Computed values

compound, space group, method, result
Y₃InC, "Pm3̄m, cubic", PET-OMAD-S (machine-learned potential), cell volume 115.2 Å³; number of atoms in the cell 5
copper indium ditelluride, "Pmn2₁, orthorhombic", DFT (r2SCAN), cell volume V (8 atoms) 243.6 Å³